First-principles data

r²SCAN gives RuCu2Zn5 (I4/mmm) a crystal density of 8.80 g/cc, an energy relative to the most stable decomposition products of 45 meV/atom, an E_coh of 2.78 eV/atom and a density of states at the Fermi level of 0.36 per eV per atom.
r2SCAN+rVV10 predicts that C17H14BrNO4 (P-1, No. 2) has a Bader partial charge averaged over C sites of 0.25 e, a Bader partial charge averaged over H sites of 0.14 e, a Bader partial charge averaged over O sites of -1.18 e, a Bader partial charge averaged over N sites of -1.35 e and a Bader partial charge averaged over Br sites of -0.10 e.